Simulation summary

Ra2Pt (R3m) / r²SCAN+rVV10 / conventional cell volume (hexagonal axes, 9 atoms): 422.8 Å³ / volume per atom: 46.98 Å³
AlVO₄ (F-43m) / HSE06 hybrid DFT / conventional cell volume: 498.7 Å³ / number of formula units Z: 4
NiBi₂ (Cmcm) / r²SCAN+rVV10 / conventional cell volume (Z = 4): 296.9 Å³
VNb₃S₄Se₄ (P3m1) / PBE+D3(BJ) / conventional cell volume (12 atoms): 233.1 Å³
AgCu₂AlTe₄ (I-42m) / r2SCAN meta-GGA / conventional cell volume (16 atoms): 442.7 Å³ / volume per atom: 27.67 Å³
Sc₃CP (Cmcm) / r2SCAN meta-GGA / conventional cell volume: 333.0 Å³ / number of formula units Z: 4 / volume per atom: 16.65 Å³
ThOs4B4 (P42/n) / r2SCAN meta-GGA / conventional cell volume: 230.8 Å³ / number of atoms in the cell: 18
NaInBi (P1) / PET-OMAD-S (machine-learned potential) / conventional cell volume (Z = 2): 188.1 Å³
K2O (P42/mnm) / DFT (PBEsol) / conventional cell volume: 151.4 Å³ / number of atoms in the cell: 6
SrCaTi₂O₆ (P4/mmm) / DFT (PBE) / conventional cell volume (10 atoms): 120.1 Å³
Na₅V₇O₁₄ (P1) / r²SCAN+U / conventional cell volume (Z = 1): 289.6 Å³
LiHfRhGe (F-43m) / r2SCAN meta-GGA / conventional cell volume: 236.1 Å³ / number of atoms in the cell: 16 / volume per atom: 14.76 Å³
TiTaRu₂ (P2/m) / DFT (PBE) / conventional cell volume: 63.28 Å³ / number of formula units Z: 1
CuZn (R-3m) / DFT (PBEsol) / conventional cell volume (hexagonal axes): 74.54 Å³ / number of formula units Z: 3
KNbSe3 (R3m) / MACE-MPA-0+D3(BJ) (machine-learned potential) / conventional cell volume (hexagonal axes, Z = 3): 399.0 Å³ / volume per atom: 26.60 Å³
Bi₂WO₆ (Aea2) / DFT (PBEsol) / conventional cell volume: 495.0 Å³ / number of formula units Z: 4
TiVB4 (Immm) / PET-OMat-S (machine-learned potential) / conventional cell volume: 98.38 Å³ / number of atoms in the cell: 12 / volume per atom: 8.198 Å³
SrS·2H₂O (P4mm) / r²SCAN+rVV10 / conventional cell volume (8 atoms): 89.36 Å³
monoclinic Y₂WO₆ / r2SCAN meta-GGA / conventional cell volume: 447.8 Å³ / number of atoms in the cell: 36
TaVO₄ (I4₁md) / r2SCAN meta-GGA / conventional cell volume: 265.0 Å³ / number of formula units Z: 4
Sn₄BiP₂ (C2/m) / DFT (PBEsol) / conventional cell volume (Z = 2): 349.8 Å³
Ta₃MoSi₂C₂ (P3m1) / r2SCAN meta-GGA / conventional cell volume (8 atoms): 107.8 Å³ / volume per atom: 13.48 Å³
HfZr₇Fe₂Ni₂As₄ (Cm) / PET-OMat-S (machine-learned potential) / conventional cell volume: 568.0 Å³ / number of atoms in the cell: 32
BaGaSnBi (I4/mmm) / r2SCAN meta-GGA / conventional cell volume: 513.0 Å³ / number of atoms in the cell: 16